{"compound": "Rb3TaS4", "space_group": "Pnma", "method": "r²SCAN+rVV10", "energy above the convex hull [meV per atom]": 0.0, "E_coh per atom [eV per atom]": 4.39, "ρ_calc [g cm⁻³]": 3.73, "heat of formation with spin-orbit effects included [eV per atom]": -1.499}
{"compound": "AlPO4(10-10)/Bi2MgO6(101) junction", "method": "r²SCAN+rVV10", "work per unit area to separate the interface into two free surfaces [J m⁻²]": 1.10, "shortest distance across the interface [Å]": 1.75, "interface dipole barrier [eV]": -0.751}
{"compound": "(001)-oriented bct Sn surface", "space_group": "I4/mmm", "system": "11.8 Å slab", "method": "SevenNet-l3i5 (machine-learned potential)", "surface energy per unit area [J m⁻²]": 0.2, "measured": "Sn (I41/amd): mean surface energy = 0.68 J/m² (at the melting point)"}
{"compound": "Ag2ZnSnS4", "space_group": "I-42m", "method": "r²SCAN shifted to the HSE06 gap", "ordinary refractive index at 589 nm": 2.58, "refractive index nc at 589 nm": 2.95}
{"compound": "Na3NpSb3Se8", "space_group": "R-3m", "system": "237Np Mössbauer spectrum", "method": "r²SCAN+rVV10", "Np IS vs. NpAl2 [mm/s]": -3}
{"compound": "CuPt-ordered GaAlAs2", "method": "TASK", "theoretical Eg^dir − Eg (TASK) [eV]": 0.00}
{"compound": "ZnBeO2", "space_group": "I-42d", "method": "HSE06", "theoretical min. direct gap [eV]": 4.60}
{"compound": "HfCo2Si2", "space_group": "I4/mmm", "method": "PBEsol + SOC", "bulk resistivity at room temperature [μΩ·cm]": 13}
{"compound": "TaSb", "space_group": "P213", "method": "PBEsol", "bulk modulus B [GPa]": 160}
{"compound": "CaWO4", "space_group": "I41/a", "system": "at 6 GPa", "method": "r2SCAN", "lowest optical phonon frequency at Γ (imaginary shown as negative) [cm-1]": 82.28}
{"compound": "Cs2InScS4", "space_group": "P-3m1", "method": "r2SCAN", "ρ_calc [g cm⁻³]": 4.348, "average nearest-neighbor distance [Å]": 2.851, "lattice parameter a [Å]": 3.916, "c [Å]": 15.93, "⟨dNN⟩ (Cs site, 6-fold coordination) [Å]": 3.438}
{"compound": "V3Mo4", "space_group": "I4/mmm", "method": "PBEsol", "E_form [eV per atom]": -0.1}